First-principles data

ZrPdZn (Immm, orthorhombic) was studied in r²SCAN, where its width of hyperbolic range equals 0.00 eV and its mean interband ε2 from 800 to 2500 nm equals 34.
Within r²SCAN, the Mössbauer hyperfine parameters of 119Sn in K₂Ti₂Sn₂O₇ (P3̄m1, trigonal) is found to have an isomer shift against CaSnO3 or SnO2 (Sn) of 2.53 mm/s, a quadrupole splitting (Sn) of 2.15 mm/s, a field gradient Vzz (Sn) of -25.9 ×10²¹ V/m² and a field gradient's asymmetry (Sn) of 0.00.
PrFe4P12 (Im-3) was studied in PBE+D3, where its isotropic shear modulus equals 126 GPa, its isotropic Young's modulus equals 304 GPa, its isotropic Poisson's ratio equals 0.204, its elastic constant C11 equals 352 GPa, its elastic constant C12 equals 80.6 GPa and its elastic constant C13 equals 80.6 GPa.
Within r²SCAN, DyNi₂P₂ (I4/mmm, tetragonal) is found to have a resistivity times mean free path along worst axis of 17.1 ×10⁻¹⁶ Ω m².
Within r2SCAN+rVV10, Pnma TiSi(001) on Fddd BaAu2P4(001) is found to have a shortest distance across of 2.24 Å.
PbS3 (P21/m) was studied in r2SCAN+rVV10, where its volume equals 25.4 Å³/atom.
MgZn₆O₇ (R3m, rhombohedral) was studied in r2SCAN+D3(BJ)-ATM, where its static permittivity equals 8.4.
HfZrGeC (P6̄m2, hexagonal) was studied in r²SCAN, where its states at Fermi level with spin-orbit coupling equals 0.35 per eV per atom.
Within r²SCAN, La₃Pt₄Sn₄ (Immm, orthorhombic) is found to have a volume of 23.2 Å³/atom.
Within r²SCAN, strontium orthogermanate (Sr₂GeO₄) (P2₁/c, monoclinic) is found to have a mean on site force constant (Sr) of 115 N/m, a mean on site force constant (Ge) of 602 N/m and a mean on site force constant (O) of 204 N/m.
zinc metagermanate (ZnGeO₃) (Amm2, orthorhombic) (+3% uniaxial strain along [010], other dimensions held) was studied in mTASK, where its calculated band gap equals 3.08 eV.
Within r2SCAN+rVV10 with HSE06 band edges, a film of orthorhombic Cs₂S₃ (110) on InSe (0001) [P6₃/mmc] is found to have a valence offset (film less substrate) of 0.902 eV and a conduction offset (film less substrate) of 2.20 eV.
Within HSE06, BaMgCu (P4/nmm) (on the lattice of BaMgAu) is found to have a lowest optical phonon at the zone centre (negative if imaginary) of 41.09 cm⁻¹.
Within r2SCAN+rVV10 shifted to the HSE06 gap, Sn₂SeBrCl (P2/c, monoclinic) is found to have a refractive index at 589 nm (along b) of 2.83, a refractive index at 589 nm (at 3° from c) of 3.18 and a refractive index at 589 nm (nearly perpendicular to the bc plane) of 3.35.
Within r²SCAN, ZnGeAsP (R3m, rhombohedral) (at 300 K) (remark: metallic, and in good metals electrons carry most of the heat; the lattice part leaves out scattering by electrons, so may be too high) is found to have a lattice thermal conductivity within one 100 nm grain (a) of 11 W/(m K), a lattice thermal conductivity within one 100 nm grain (b) of 11 W/(m K) and a lattice thermal conductivity within one 100 nm grain (c) of 5.6 W/(m K).
Within r²SCAN, Sc3ZrN4 (Cmmm) is found to have a highest phonon energy of 78 meV.